{"formula": "Fe3Ni", "sg": "Immm", "xc": "PET-OMat-S (machine-learned potential)", "conventional cell volume [Å³]": 92.37, "number of formula units Z": 2}
{"formula": "MgVBO4", "sg": "#63", "xc": "r2SCAN+U", "cell volume (Z = 4) [Å³]": 250.6}
{"formula": "KVO2(SeO4)·H2O", "sg": "P21/c", "xc": "HSE06", "conventional cell volume (48 atoms) [Å³]": 612.5, "volume per atom [Å³]": 12.76}
{"formula": "NaAs", "sg": "P4/mmm", "xc": "SCAN", "volume of the unit cell [Å³]": 39.13, "number of atoms in the cell": 2}
{"formula": "Mg6Pd8SbAs", "sg": "#10", "xc": "PET-MAD-S 1.6 (machine-learned potential)", "unit cell volume [Å³]": 256.6, "number of formula units Z": 1}
{"formula": "Li2FeNiF6", "sg": "#2", "xc": "PBE+U", "cell volume V [Å³]": 111.0, "number of atoms in the cell": 10}
{"formula": "Li2CaCeCl8", "sg": "#2", "xc": "r2SCAN+rVV10", "unit cell volume (Z = 1) [Å³]": 314.8}
{"formula": "V2Co", "sg": "#140", "xc": "optB88-vdW", "unit-cell volume (Z = 4) [Å³]": 151.6}
{"formula": "ScHfSn", "sg": "#129", "xc": "LDA", "cell volume V [Å³]": 131.2, "number of atoms in the cell": 6, "volume per atom [Å³]": 21.86}
{"formula": "nickel(II) selenide", "sg": "#131", "xc": "PET-OMAD-S (machine-learned potential)", "unit cell volume [Å³]": 71.47, "number of atoms in the cell": 4}
{"formula": "SnGeSi6", "sg": "#6", "xc": "r2SCAN+SOC", "unit cell volume (8 atoms) [Å³]": 176.2}
{"formula": "Hf3ZrGeSi", "sg": "#5", "xc": "rev-vdW-DF2", "cell volume (12 atoms) [Å³]": 230.2, "volume per atom [Å³]": 19.18}